Crystal & Space group & System & Method & Remark & Result \\
\hline
rhombohedral Sr2ZnSbO6 & R-3 & - & DFT (r2SCAN) & - & average Bader volume of Sr 15.9 Å³; average Bader volume of Zn 8.0 Å³; average Bader volume of Sb 8.6 Å³; average Bader volume of O 13.1 Å³ \\
tetragonal CoPt2Pd & P4/mmm & - & DFT-PBEsol & without LO-TO splitting & highest phonon wavenumber at q = 0 (without LO–TO splitting) 253 cm⁻¹ \\
cubic SbTe3 & Im-3m & - & r2SCAN+rVV10, from the Fermi surface & - & average Drude plasma frequency 9.39 eV \\
monoclinic Sr2Mn3(HPO4)2(PO4)2(10-1) surface & P2_1/c & top layer O, then O and Sr, from the bulk band edges & r2SCAN+U & - & valence band maximum below the vacuum level 6.55 eV \\